First-principles data

Q: What does r²SCAN give for Ti6Fe5Zn (Immm)?
A: The unit cell volume (Z = 2) is 329.3 Å³.

Task: estimate the r²SCAN+rVV10 result for BaNi3Si (P4/nmm, #129).
Answer: cell volume (Z = 2) 168.0 Å³ and volume per atom 16.80 Å³

Q: What does PET-OMat-S (machine-learned potential) give for La2CuSi3 (P-6m2, #187)?
A: The volume of the conventional unit cell (Z = 1) is 128.6 Å³.

Q: What does r²SCAN give for DyRhGe (Pnma, #62)?
A: The unit cell volume (Z = 4) is 222.7 Å³.